| Compound | Space group | Method | DOS at the Fermi level [per eV per atom] |
|---|---|---|---|
| Y3CoIn3Si2 | #189 | r²SCAN | 0.22 |
| Sr4Pd3Cu | #25 | r²SCAN | 0.35 |
| SrPdCu2 | #59 | r²SCAN | 0.33 |
| Sc6SbS4 | Cmcm | r²SCAN | 0.65 |
| NaTlTe2 | #187 | r2SCAN+rVV10 | 0.013 |
| CoRhIr | #44 | r²SCAN | 1.24 |
| ErPd2Si | #62 | r²SCAN | 0.31 |
| TaRhPt2 | I4/mmm | r²SCAN | 0.56 |